First-principles data

At the r2SCAN+U+rVV10 level, a Ba₂Cu₂O₅(011) slab [Pna2₁] shows a surface energy γ of 0.83 J/m².
At the r2SCAN meta-GGA level, a KNb₁₂C₈Se₈(0001) slab [P-3m1] shows a surface energy γ of 0.19 J/m².
At the r2SCAN meta-GGA level, the (20-1) surface of Rb2MgZn2Si2H10 [C2/m] (remark: perhaps lowered by a distortion) shows a surface energy γ of 0.25 J/m².
According to vdW-DF-C09, the (110) surface of monoclinic V6C5 [C2/m] (12.5 Å film) (remark: doubtful: it includes the strain energy of another functional's geometry) has a surface energy γ of 3.55 J/m².
According to PET-OMat-S (machine-learned potential), an IrRhCoCu(11-20) slab [P3m1] (4.0 Å slab) has a surface energy γ of 2.32 J/m².
According to DFT (PBEsol), the (11-2) surface of Cu2TeSe2 [C2/m] has a surface energy γ of 0.03 J/m².
At the r2SCAN meta-GGA level, the (211) surface of CsAuF4 [Immm] shows a surface energy γ of 0.22 J/m².
According to HSE06 hybrid DFT, an YCo₂Zn(11-20) slab [R3m] (6.0 Å slab) (remark: doubtful: it includes the strain energy of another functional's geometry) has a surface energy γ of 1.43 J/m².
At the r2SCAN meta-GGA level, a KTb₂CuS₄(001) slab [Cmcm] (terminated by a half-occupied layer of KCuS over S) shows a surface energy γ of 0.57 J/m².
At the r2SCAN+rVV10 level, an InSnBi(10-10) slab [P6₃/mmc] shows a surface energy γ of 0.50 J/m².
According to r2SCAN meta-GGA, an Y₂NbRu₂(101) slab [Immm] (terminated by a half-occupied layer of Nb over Y) has a surface energy γ of 1.82 J/m².
According to r2SCAN meta-GGA, a KAgCO₃(001) slab [Ibca] has a surface energy γ of 0.20 J/m².
At the r2SCAN meta-GGA level, a RaPbF₆(110) slab [Cmme] shows a surface energy γ of 0.31 J/m².
According to r2SCAN+rVV10, the (100) surface of GaCr2O5 [Cmcm] has a surface energy γ of 1.27 J/m².
At the r2SCAN meta-GGA level, a Mo₂AlC MAX phase(10-10) slab [P6₃/mmc] shows a surface energy γ of 1.93 J/m².
According to r2SCAN+rVV10, a Ba₃SnN(11-20) slab [P6₃/mmc] has a surface energy γ of 0.61 J/m².